Q: What does DFT-r2SCAN give for Mn4Sb3As [P-6m2]?
A: The unit cell volume is 165.2 Å³ and the number of formula units Z is 1.

Task: estimate the DFT-HSE06 result for NaBaHfSbO6 [P42/nnm].
Answer: unit cell volume (40 atoms) 531.6 Å³

Q: What does DFT-r2SCAN give for La2InSi [Amm2, No. 38]?
A: The unit cell volume is 468.0 Å³, the number of formula units Z is 4 and the volume per atom is 29.25 Å³.

Task: estimate the DFT-HSE06 result for FeCu3 [P4/mmm, No. 123].
Answer: unit cell volume 50.45 Å³, number of atoms in the cell 4 and volume per atom 12.61 Å³

Task: estimate the r²SCAN+rVV10 result for CdSnGeO4 [Pmc21].
Answer: unit cell volume (14 atoms) 181.0 Å³

Task: estimate the rigid-ion Morse (force field) result for GeTi3O8 [C2].
Answer: unit cell volume 543.3 Å³, number of atoms in the cell 24 and volume per atom 22.64 Å³

Q: What does DFT-r2SCAN give for Ca3Pb2Si3O11 [P3, No. 143]?
A: The unit cell volume (Z = 3) is 832.2 Å³.

Q: What does DFT-r2SCAN give for CaPd9Hg2 [I4/mmm, No. 139]?
A: The unit cell volume (24 atoms) is 394.3 Å³.

Q: What does DFT-r2SCAN give for Pd6Zn2As [P42/mnm]?
A: The unit cell volume is 262.8 Å³ and the number of atoms in the cell is 18.

Task: estimate the PET-MAD-S 1.6 (machine-learned potential) result for GaAlSbAs [I212121, No. 24].
Answer: unit cell volume 413.7 Å³ and number of formula units Z 4

Task: estimate the DFT (LDA) result for HfNi2Si2 [I4/mmm, No. 139].
Answer: unit cell volume (Z = 2) 129.6 Å³ and volume per atom 12.96 Å³

Task: estimate the DFT-r2SCAN result for ordered In0.8Al0.2As [Cm, No. 8].
Answer: unit cell volume (20 atoms) 544.6 Å³

Task: estimate the r²SCAN+rVV10 result for CuScS2 [P3m1, No. 156].
Answer: unit cell volume 71.64 Å³ and number of formula units Z 1

Task: estimate the DFT-r2SCAN result for Ge3SnO8 [C2/m].
Answer: unit cell volume (24 atoms) 240.1 Å³ and volume per atom 10.01 Å³

Task: estimate the DFT-r2SCAN result for TiVGaC [P-3m1].
Answer: unit cell volume 101.4 Å³, number of atoms in the cell 8 and volume per atom 12.67 Å³

Q: What does MACE-MPA-0 (machine-learned potential) give for Pt6In8Si [R-3, No. 148]?
A: The unit cell volume (hexagonal axes) is 900.6 Å³ and the number of atoms in the cell is 45.

Task: estimate the DFT-r2SCAN result for CuIn31O32 [I4mm].
Answer: unit cell volume (Z = 2) 2323 Å³

Q: What does DFT-r2SCAN give for BiGa2Al(BO3)4 [C2, No. 5]?
A: The unit cell volume is 382.8 Å³, the number of formula units Z is 2 and the volume per atom is 9.570 Å³.

Q: What does DFT-r2SCAN give for SrCaMgPSb [Cmc21, No. 36]?
A: The unit cell volume (20 atoms) is 574.6 Å³.

Task: estimate the MACE-MPA-0 (machine-learned potential) result for KTe2O6 [Fd-3m, No. 227].
Answer: unit cell volume (72 atoms) 1158 Å³

Task: estimate the SG4 result for TiW [P4/nmm].
Answer: unit cell volume (4 atoms) 63.95 Å³ and volume per atom 15.99 Å³

Task: estimate the DFT-r2SCAN result for ErZnSn2 [P4/nmm].
Answer: unit cell volume (8 atoms) 181.4 Å³

Task: estimate the rev-vdW-DF2 result for HfGeTe4 [Cm, No. 8].
Answer: unit cell volume (48 atoms) 1555 Å³

Q: What does DFT-PBE give for BaSr2Ru3O9 [Cmmm, No. 65]?
A: The unit cell volume (30 atoms) is 381.6 Å³.

Q: What does r²SCAN+rVV10 give for NiGa2Sb3 [Pm, No. 6]?
A: The unit cell volume (Z = 12) is 1760 Å³.

Task: estimate the DFT-r2SCAN result for ZrPd12Sn3 [P4/mmm, No. 123].
Answer: unit cell volume 256.2 Å³, number of atoms in the cell 16 and volume per atom 16.01 Å³

Task: estimate the DFT-PBEsol result for Rh4CoNi5 [C2/m, No. 12].
Answer: unit cell volume 235.5 Å³ and number of atoms in the cell 20

Task: estimate the r²SCAN+rVV10 result for AgZn2InSe3S [P1, No. 1].
Answer: unit cell volume (Z = 1) 191.5 Å³ and volume per atom 23.94 Å³

Task: estimate the DFT (LDA) result for Zr2Si4C3Ge3 [P3m1, No. 156].
Answer: unit cell volume (12 atoms) 189.4 Å³

Task: estimate the RPBE result for ordered Sn0.5Ge0.5O2 [Cmmm, No. 65].
Answer: unit cell volume (12 atoms) 137.0 Å³ and volume per atom 11.42 Å³

Q: What does DFT-r2SCAN give for Mg3ZnTe4 [Cm]?
A: The unit cell volume is 519.8 Å³ and the number of atoms in the cell is 16.

Task: estimate the r²SCAN+rVV10 result for SrAsS3 [P21/c, No. 14].
Answer: unit cell volume 498.2 Å³ and number of atoms in the cell 20